Computed values

C12H12Br4O2 (space group C2/c)
functional: r2SCAN+rVV10
volume of the unit cell: 1416 Å³
number of atoms in the cell: 120

MgCs2Br4 (space group I4/mmm)
functional: r2SCAN+rVV10
volume of the unit cell (14 atoms): 502.2 Å³
volume per atom: 35.87 Å³

ScSiTe3 (space group P-31m)
functional: PET-OMat-S+D3(BJ) (machine-learned potential)
volume of the conventional unit cell (Z = 2): 287.7 Å³
volume per atom: 28.77 Å³

RhRu (space group Pm-3m)
functional: MS-PBEl
remark: doubtful
unit cell volume: 28.16 Å³
number of atoms in the cell: 2

GaAlNi10As2 (space group I4/mmm)
functional: HSEsol
volume of the unit cell: 321.3 Å³
number of formula units Z: 2

HgCd3S3Te (space group Cm)
functional: PET-MAD-S 1.6 (machine-learned potential)
volume of the unit cell: 443.5 Å³
number of formula units Z: 2
volume per atom: 27.72 Å³

ReY2EuC7 (space group Cmcm)
functional: PBE+U
unit cell volume: 575.1 Å³
number of formula units Z: 4
volume per atom: 13.07 Å³

InCu5Y12 (space group Immm)
functional: DFT (PBEsol)
conventional cell volume: 892.8 Å³
number of atoms in the cell: 36
volume per atom: 24.80 Å³

Cu2MgCr4S8 (space group R-3m)
functional: r2SCAN meta-GGA
volume of the unit cell (hexagonal axes, 45 atoms): 756.0 Å³

cubic Laves phase Ni2La
functional: r2SCAN meta-GGA
cell volume: 390.7 Å³
number of formula units Z: 8

Ga3ZnTa2 (space group R-3m)
functional: r2SCAN+SOC
cell volume V (hexagonal axes, 18 atoms): 269.9 Å³

Lu3Sc2Te7 (space group C2/m)
functional: r2SCAN meta-GGA
volume of the conventional unit cell (24 atoms): 707.3 Å³